DFT results

ordered TiPdZnIn$_{0.5}$Al$_{0.5}$ (P$\bar{4}$m2) by PET-OMat-S (machine-learned potential) => unit cell volume 128.2 Å³, number of atoms in the cell 8, volume per atom 16.02 Å³
Ag$_{2}$CuSn (Pmn2$_{1}$) by PET-OMat-S (machine-learned potential) => unit cell volume (8 atoms) 142.6 Å³
Zn$_{3}$InBiSe$_{6}$ (R3) by r²SCAN => unit cell volume (hexagonal axes) 892.4 Å³, number of formula units Z 3
K$_{2}$HfClBr$_{5}$ (I4mm) by r²SCAN => unit cell volume 582.3 Å³, number of atoms in the cell 18
LaPtSb (F-43m) by r²SCAN => cell volume (12 atoms) 320.5 Å³
SnSiO$_{4}$ (Cmmm) by GGA-PBEsol => unit-cell volume 119.2 Å³, number of formula units Z 2
cubic CeBaNaSbO6 (F-43m, No. 216) by MACE-MPA-0 (machine-learned potential) => unit cell volume (Z = 4) 609.4 Å³, volume per atom 15.23 Å³
YbMnGe (Pnma) by r²SCAN => unit cell volume (12 atoms) 240.4 Å³, volume per atom 20.03 Å³
Si$_{3}$GeSn$_{2}$ (Imm2) by SCAN => unit cell volume 298.2 Å³, number of atoms in the cell 12, volume per atom 24.85 Å³
Nb$_{2}$O$_{5}$ (C2) by r²SCAN => cell volume V (Z = 2) 159.0 Å³
BaNiTe$_{3}$ (P$\bar{1}$) by r²SCAN => conventional cell volume 661.4 Å³, number of formula units Z 4
monoclinic AlCl3 (C2/m, no. 12) by DFT-LDA => unit cell volume 333.9 Å³, number of atoms in the cell 16, volume per atom 20.87 Å³